| Compound | Space group | System | Theory | Result |
|---|---|---|---|---|
| Ru2ReN10H30Cl10 | C2/m | - | r2SCAN+rVV10 | hole eff. mass (b direction) 16 mₑ; effective mass of holes at 15° to the ab-plane normal 21 mₑ |
| Rb3VO4 | P-43m | - | DFT (PBEsol) | lowest zone-center optical phonon frequency (negative if imaginary) 35.43 cm⁻¹; average ε∞ 2.739; n_avg (long-wavelength limit, mean over directions) 1.655; refractive index difference ne − no 0.000 |
| SiH2 | Cmcm | (100) surface | RPBE | H adsorption energy (RPBE) 1.75 eV |
| BaB2Se4 | I4/m | - | hybrid DFT (HSE06) | computed minimum direct energy gap 3.25 eV; computed band gap including spin-orbit coupling 3.07 eV |
| Li2WO6Te | P2_1/c | - | MS2 | computed band gap 3.69 eV |
| ordered Si0.125Ge0.875 | P-4m2 | - | HSE12 | computed band gap 1.05 eV |
| CuIn2 | Pnma | no spin | DFT (r2SCAN) | ρ 8.09 g/cm^3; cohesive energy Ec 2.85 eV/atom; electronic DOS g(EF) 0.355 per eV per atom |
| SnBaO2 | P2_1/c | calculated at 300 K | DFT (r2SCAN) | median mean free path of heat carriers 14 nm; median group velocity of heat-carrying phonons 2.0 km/s; thermal-conductivity-weighted median phonon lifetime 6.6 ps |